AgSbS3 (space group R-3) by r²SCAN+rVV10 -> gap slope with pressure 20.3 meV/GPa, computed gap slope with log volume -0.73 eV, computed least direct gap slope with log volume -1.37 eV, hydrostatic bulk modulus 36.1 GPa
tetragonal HgGaAlSe4 (space group I-4, #82) by r²SCAN+rVV10 -> formation energy -0.7 eV per atom
BiZrTaO6 (space group P-31c) by DFT (r2SCAN) -> rms displacement at 298 K (O, c) 0.093 Å, rms displacement at 298 K (O, perpendicular to c) 0.089 Å
P42/mnm GeO2(110) on P63/mmc GaSe(0001) by r²SCAN+rVV10 with HSE06 band edges -> valence offset (film less substrate) -3.55 eV, conduction offset (film less substrate) -1.60 eV
tetragonal Sr3BeN2O (space group P4/mmm, #123), neutral beryllium vacancy (V_Be), pure-element reservoirs, 28-atom supercell by DFT-LDA (remark: doubtful: it includes the strain energy of another functional's geometry) -> formation energy 5.0 eV
Li2TiOF4 (space group Pnma) by r²SCAN+rVV10 -> density 2.71 g/cm³, cohesive energy 5.18 eV/atom
monoclinic HgTe6 (space group C2, #5) by hybrid DFT (HSE06) -> computed least direct gap 1.23 eV
tetragonal GaTe (space group I4/mcm, #140) by r²SCAN+rVV10 -> density 5.92 g/cm³, energy above competing phases 185 meV/atom, cohesive energy 3.00 eV/atom [measured: GaTe (monoclinic, C2/m): density = 5.44 g/cm³]
rhombohedral MnV2Se4S2 (space group R3m, #160), for T = 300 K by r²SCAN+rVV10 (remark: metallic, and in good metals electrons carry most of the heat; the lattice part leaves out scattering by electrons, so may be too high) -> lattice thermal conductivity 21 W/(m K), isotopically pure lattice thermal conductivity 22 W/(m K), lattice thermal conductivity in 100 nm grains 12 W/(m K), lattice thermal diffusivity 11 mm²/s, isochoric heat capacity 1.92 MJ/(m³ K), heat capacity weighted anharmonic linewidth percent of frequency 0.82
monoclinic MnGa2AlSe6 (space group C2/c, #15) by DFT (r2SCAN) -> site moments (Mn) 4.00 μB
tetragonal CaYPd2 (space group P4/mmm, #123) by DFT (r2SCAN) -> plasma frequency 5.47 eV, rms Fermi velocity 7.08 ×10⁵ m/s, resistivity times mean free path 12.6 ×10⁻¹⁶ Ω m², lowest plasma frequency 5.41 eV, highest plasma frequency 5.59 eV, resistivity times mean free path along best axis 11.8 ×10⁻¹⁶ Ω m²
orthorhombic CrPd3Au2 (space group Cmmm, #65) by DFT (r2SCAN) -> states at the Fermi level 0.78 per eV per atom
triclinic TiNb4V (space group P-1, #2) by DFT (r2SCAN) -> quadrupole coupling size (V) 0.813 MHz, highest NQR line (V) 0.173 MHz
tetragonal ScSiGeTaO8 (space group I-4m2, #119), +1.6% biaxial strain parallel to (001) by DFT (PBEsol) -> mean electron effective mass 2.03 electron masses
β-AgAlO2 by DFT (r2SCAN) -> mean surface energy of the equilibrium shape 1.25 J/m²
hexagonal Sc3Zr3MnSb2 (space group P-62m, #189), P = 1 GPa by PBEsol+DMFT -> largest lasting moment of a d shell in the paramagnet 0.630 μB, largest instantaneous moment of a d shell 2.065 μB, mass enhancement of the quasiparticles 1.127
rhombohedral ZnAl4As4S (space group R3m, #160), (0001)-plane biaxial strain: -3.6%, cell clamped out of plane by DFT-LDA -> mean electron effective mass 0.32 electron masses
VSi2 on a BP(001) substrate by DFT (r2SCAN) -> interface energy 1.98 J/m²
cubic perovskite NaNbO3 by WC -> computed band gap 1.6 eV [measured: optical gap = 3.29 eV (cubic, powder, polymerised gel synthesis, UV-visible absorption)]
AgGaSe2(110) (I-42d)/AgAlSe2(110) (I-42d) interface, lattice match 2 by hybrid DFT (HSE06) (remark: not checked against measurements) -> valence offset (film less substrate) 0.29 eV, conduction offset (film less substrate) -0.62 eV
hexagonal Zr3Cu4Si2 (space group P-62m, #189) by DFT (r2SCAN) -> plasma energy 2.1 eV, root mean square Fermi speed 0.25 ×10⁶ m/s, states of both spins at Fermi level 0.45 per eV per atom, electron phonon coupling lambda 0.33, transport electron phonon coupling 0.36, phonon energy below which half of the transport coupling lies 19 meV
monoclinic CsSbH (space group C2/m, #12) by hybrid DFT (HSE06) -> computed least direct gap 1.60 eV, computed band gap with spin-orbit coupling 1.23 eV
Tl2Cu3(SeO3)6 (space group P-1) by DFT (r2SCAN) -> computed least direct gap 1.41 eV, computed band gap with spin-orbit coupling 1.33 eV
Ag2ZnPtO4 (space group P-31m) by hybrid DFT (HSE06) -> computed band gap 1.0 eV
monoclinic Ba6Sc2Al4O15 (space group P2/c, #13), aluminum-on-scandium antisite defect (Al_Sc) by hybrid DFT (HSE06) (remark: further charges may be stable) -> transition level above valence band (+2/+1) 0.54 eV, transition level below conduction band (+2/+1) 4.84 eV, transition level above valence band (+1/0) 0.81 eV, transition level below conduction band (+1/0) 4.56 eV, transition level above valence band (0/-2) 5.05 eV, transition level below conduction band (0/-2) 0.32 eV
rhombohedral Sn2SbAs (space group R-3m, #166), spin-orbit: if heavy by the Boltzmann equation for a metal (on r²SCAN's electron-phonon coupling, with PBEsol's spin-orbit correction) -> phonon-limited resistivity at 300 K 11.53 μΩ cm, phonon-limited resistivity at 300 K along the best direction in r2SCAN, with any correction for spin-orbit coupling 11.44 μΩ cm, ratio of the highest to the lowest resistivity by direction in r2SCAN, with any correction for spin-orbit coupling 1.02, mean free path of electrons at 300 K in r2SCAN, with any correction for spin-orbit coupling 9.5 nm, Drude lifetime of the electrons at 300 K in r2SCAN, with any correction for spin-orbit coupling 6.3 fs, resistivity at 300 K of a square wire 8 nm wide in r2SCAN, with any correction for spin-orbit coupling 26.2 μΩ cm
Ca2CoIr3 (space group R-3m) by DFT (r2SCAN) -> density 11.5 g/cm³
YScZn2Sn2 (space group P63/mmc) by DFT (r2SCAN) -> states at Fermi level with spin-orbit coupling 0.18 per eV per atom
SrMgCr(PO4)2 (space group P-1) by r²SCAN+U -> formation energy -2.8 eV per atom
triclinic MgZnSeS (space group P1, #1), lattice parameters set to MgCdSeS values by DFT (r2SCAN) -> lowest optical phonon at the zone centre (negative if imaginary) 61.06 cm⁻¹
trigonal Lu5Zr3Co16 (space group P3m1, #156) by DFT (r2SCAN) -> largest atomic moment 1.69 μB, magnetisation 0.63 T, size of the spin polarisation at Fermi level 33 %, lead of parallel spins over the best other order 10 meV per magnetic atom
monoclinic Ni2RhZn2 (space group C2/m, #12) by DFT (r2SCAN) -> volume 12 Å³ per atom